Calculated properties

Calculations on Bi₃Os₂ReO₁₁ [Pnnn] with r2SCAN meta-GGA yield a bulk modulus K of 176 GPa.
Calculations on Sm₂GeO₅ [C2/c] with r2SCAN meta-GGA yield a bulk modulus K of 73 GPa.
With r2SCAN meta-GGA, we obtain for Nb₃V₃B₄ [Amm2] a bulk modulus K of 256 GPa.
With r2SCAN meta-GGA, we obtain for Sr₂BeSi₂O₇ [P-42₁m] a bulk modulus K of 113 GPa.
With r2SCAN+rVV10, we obtain for ordered LaSe₀.₈S₀.₂ [I4/mmm] a bulk modulus K of 78 GPa.
With r2SCAN meta-GGA, we obtain for V₂CS [P6₃/mmc] a bulk modulus K of 166 GPa.
With MACE-MPA-0 (machine-learned potential), we obtain for Mg₂Hg₃SSe₄ [R3m] a bulk modulus K of 42 GPa.
Calculations on La₄Ti₃O₁₂ [P-1] with r2SCAN meta-GGA yield a bulk modulus K of 130 GPa.
With r2SCAN+U, we obtain for LiNbO3-type NiTiO₃ a bulk modulus K of 198 GPa.
With PET-OMat-S (machine-learned potential), we obtain for PdIrGe [P6₃mc] a bulk modulus K of 170 GPa.
With r2SCAN meta-GGA, we obtain for Sc₄Mo₂C₃O₃ [P-3m1] a bulk modulus K of 224 GPa.
Calculations on CdP2 [P21/c] with r2SCAN meta-GGA yield a bulk modulus K of 60 GPa.
With r2SCAN+rVV10, we obtain for TiMnOsAl [F-43m] a bulk modulus K of 152 GPa.
With r2SCAN+rVV10, we obtain for H₁₀B₂N₂ [Pc] a bulk modulus K of 18 GPa.
With r2SCAN meta-GGA, we obtain for MgP2O6 [P-31m] (on the lattice of MgAs2O6) a bulk modulus K of 94 GPa.
Calculations on Sc3Pt5 [Cmmm] with r2SCAN meta-GGA yield a bulk modulus K of 171 GPa.
Calculations on Pt₉Zn₂Sb [P4/mmm] with r2SCAN meta-GGA yield a bulk modulus K of 227 GPa.
Calculations on ZrFeAl4 [Pmma] with r2SCAN meta-GGA yield a bulk modulus K of 113 GPa.
Calculations on Na₂CdSiSe₄ [I-42m] with N12 yield a bulk modulus K of 28 GPa.
With r2SCAN meta-GGA, we obtain for ZrIrP [Pnma] a bulk modulus K of 232 GPa.
Calculations on HfSi2C3 [Pmm2] with DFT (PBEsol) yield a bulk modulus K of 188 GPa.
With DFT (PBEsol), we obtain for NaHgInBr₆ [P312] a bulk modulus K of 18 GPa.
With HSE06 hybrid DFT, we obtain for Ta₂Mn [I4/mcm] a bulk modulus K of 142 GPa.
With r2SCAN+rVV10, we obtain for K₂NaCl₃ [P-3m1] a bulk modulus K of 23 GPa.